Simulation summary

With r2SCAN meta-GGA, we obtain for monoclinic RhPd3Sn4 [Pm, #6] a 450 nm reflectance of 52 %, a 550 nm reflectance of 55 %, a 633 nm reflectance of 56 % and a 650 nm reflectance of 56 %.

Calculations on trigonal CoTeSe [P3m1, #156] with r2SCAN+rVV10 (remark: metallic, and in good metals electrons carry most of the heat) yield a K/μ of 2.37, a longitudinal wave velocity of 3.52 km s⁻¹, a transverse speed of sound of 1.83 km s⁻¹, an average speed of sound of 2.05 km s⁻¹, a characteristic Debye temperature Θ of 224 K and an amorphous limit of the lattice thermal conductivity of 0.54 W/m-K.

With HSE06 hybrid DFT, we obtain for ZnHf2In3 [P2/m] a calculated band gap of 0.00 eV.

With r2SCAN+rVV10, we obtain for P21/c As2Se3(010) on Pm-3m Mg3NF3(100) an ideal work of separation (W_sep) of 0.468 J/m², a minimum atom–atom distance between film and substrate of 2.82 Å and a potential step due to the interface dipole of 0.459 eV.

With r2SCAN meta-GGA, we obtain for monoclinic Cu2Si2As3P [C2, #5] a dNN(Cu–P) of 2.24 Å, a dNN(Si–P) of 2.26 Å and a dNN(Cu–As) of 2.36 Å.

With r2SCAN meta-GGA, we obtain for Cs2ZnSn [Cmcm] (temperature: 300) a maximum directional lattice thermal conductivity at 300 K from the Boltzmann transport equation with r2SCAN of 0.57 W/m-K, a r2SCAN-BTE orientationally averaged lattice thermal conductivity at 300 K in the isotopically pure limit of 0.52 W/m-K, a relative weight of four-phonon processes in the scattering of heat-conducting phonons at 300 K (r2SCAN Boltzmann transport) of 17.0 %, a MFP below which phonons contribute 50% of κ_lat at 300 K (r²SCAN, BTE) of 6.0 nm, a lattice contribution to the thermal conductivity along a at 300 K (Boltzmann transport, r2SCAN functional) of 0.55 W/m-K and a phonon thermal conductivity along b at 300 K from r²SCAN Boltzmann transport calculations of 0.43 W/m-K.

With HSE06 with spin–orbit coupling, we obtain for electrons in BaPdO3 [P63mc] a thermoelectric power (TEP) at 300 K with doping of 1e+18 per cubic centimetre of -704 μV K⁻¹, a thermoelectric power (TEP) at 300 K with doping of 1e+19 per cubic centimetre of -506 μV K⁻¹, a thermoelectric power (TEP) at 300 K with doping of 1e+20 per cubic centimetre of -309 μV K⁻¹ and a thermoelectric power (TEP) at 300 K with doping of 1e+21 per cubic centimetre of -127 μV K⁻¹.

With MS0, we obtain for Rh2CdZn3 [Cmmm] a mean atomic volume of 14.3 Å³ per atom.

With r2SCAN+rVV10, we obtain for triclinic C20H34N6NiO4 [P-1, #2] an energy above hull (E_hull) of 131 meV per atom, a cohesive energy (E_coh) of 4.53 eV/atom and a mass per unit volume of 1.53 g cm⁻³.

Calculations on rhombohedral Hg5Se4Te [R3m, #160] with r2SCAN meta-GGA (remark: without LO-TO splitting) yield a highest-frequency Γ mode without LO–TO splitting of 172 cm-1.

With r2SCAN meta-GGA, we obtain for tetragonal In8Bi [I4/mmm, #139] a real permittivity ε′ at 633 nm of -37 and an imaginary part of the dielectric function at 633 nm of 21.

Calculations on the orthorhombic Ag2Zr(SeO3)2F2 (010) surface [Cmce, #64] (AgO-terminated, with Se beneath) with r2SCAN meta-GGA yield a bulk CBM minus lowest unoccupied surface-state energy of 0.11 eV and a tensile surface stress τ averaged over in-plane directions of 0.2 N/m.

Calculations on interstitial H in MoFe2P12 [Pbcn] with r2SCAN with HSE06 band edges yield an ε(+1/0) − Ev of 0.62 eV and a donor ionization energy (+1/0) of 0.02 eV.

Calculations on RhPdZn4 [C2/m] with r2SCAN meta-GGA yield a bulk modulus of 147 GPa.

With r2SCAN+rVV10, we obtain for the tetragonal AgCuZnGeTe4 (102) surface [I-4, #82] a surface energy per unit area of 0.50 J/m².

Calculations on holes in Cs2AgBiCl6 double perovskite [Fm-3m, #225] with HSE06 with spin–orbit coupling yield a (PF/τ)_max (300 K) of 15 ×10¹⁰ W/(m K² s), a (PF/τ)_max (600 K) of 36 ×10¹⁰ W/(m K² s) and a (PF/τ)_max (900 K) of 51 ×10¹⁰ W/(m K² s).